ordered SrPb2O2Br1.5Cl0.5 (space group #1) by LDA -> unit-cell volume 326.4 Å³, number of atoms in the cell 14